{"formula": "silver scandium tin telluride AgScSnTe3", "sg": "No. 11", "xc": "r²SCAN+rVV10", "hole eff. mass (b direction) [mₑ]": 0.36, "effective mass of holes at an angle of 11° to [10−1] [mₑ]": 0.43, "effective mass of holes at an angle of 20° to [101] [mₑ]": 0.91}
{"formula": "C14H15N5O6", "sg": "No. 7", "xc": "r²SCAN+rVV10", "m*h,∥c [mₑ]": 8.7, "hole eff. mass (b direction) [mₑ]": 21}
{"formula": "Cs2LaUSe4", "sg": "P2/m", "xc": "r²SCAN+rVV10", "hole effective mass along the a axis [mₑ]": 1.2, "hole eff. mass (b direction) [mₑ]": 5.0, "effective mass of holes along c* [mₑ]": 33}